Calculated properties

HfSSe (C2/m), at 1.5 GPa / vdW-DF2 / hole mass (harmonic mean over directions): 0.508 m_e
RbTlNpBr6 (P-31c) / r2SCAN+U / energy above hull: 38 meV/atom / density: 4.52 g/cm³
La4MnSn8 (Pmm2) / DFT-r2SCAN / volume: 29 Å³/atom
Pb2ZrTiO6 (lead zirconate titanate 50/50) (R3m), zirconium-site vacancy, optimal growth conditions for forming the defect / r2SCAN with HSE06 band edges / formation energy with Fermi level in mid gap: -0.49 eV
Ti2VAl (P4/mmm) / DFT-r2SCAN / mean interband ε2 from 800 to 2500 nm: 30
Cs3AgSe2 (R-3c) / DFT-HSE06 / theoretical band gap: 2.8 eV
CaMn2As2 (P-3m1) / DFT-HSE06 / theoretical least direct gap: 2.14 eV
LiBa3TcO6 (C2/c) / DFT-r2SCAN / electrons per atom (filled shells, Ba 5p): 5.8 / band centre from the valence band top (filled shells, Ba 5p): -12.18 eV / electrons per atom (filled shells, Tc 4d): 4.5 / band centre from the valence band top (filled shells, Tc 4d): -4.31 eV / electrons per atom (filled shells, O 2p): 5.1 / band centre from the valence band top (filled shells, O 2p): -3.15 eV